DFT results

| formula | space group | theory | correction by AFQMC to the cohesive energy [eV per atom] |
|---|---|---|---|
| Ga2TeSe2 | I4_1md | AFQMC on cohesion (against r2SCAN+rVV10) | -0.08 |